DFT results

formula	space group	case	theory	result
HfTiIn4Al6	I-42m	-	PET-MAD-S 1.6 (machine-learned potential)	elastic stiffness c44 38.76 GPa; ν_VRH 0.252; isotropic aggregate V_P 4.867 km/s; polycrystalline transverse sound velocity 2.803 km/s; Debye temperature from elastic constants 343.9 K
CaC6	No. 194	spin-orbit: if heavy	r²SCAN	ω_log (r2SCAN, with any SOC correction) 32.2 meV; clean-limit London penetration depth (r2SCAN, with any spin-orbit correction) 45 nm; ξ_0 (clean limit, r2SCAN + any SOC correction) 43 nm; spread of the SC gap Δ(k) over the FS (r2SCAN, incl. any SOC correction) 58 %; electron–phonon coupling constant times mean square phonon energy (r2SCAN, including any spin–orbit correction) 4684 meV²; depairing critical current density in the clean limit 115 MA/cm²